DFT results

Crystal  Symmetry  Functional  Remark  Result
CuAu5Bi  P4/mmm  DFT-r2SCAN  -  modulus of the bismuth nuclear quadrupole coupling e²Qq/h 94.0 MHz; highest Bi NQR frequency 15.7 MHz
ordered Hf0.5Ti0.5SiC2  P3m1, no. 156  DFT-PBEsol  doubtful  ε∞ (isotropic average) 12.84; long-wavelength index of refraction (isotropic average) 3.583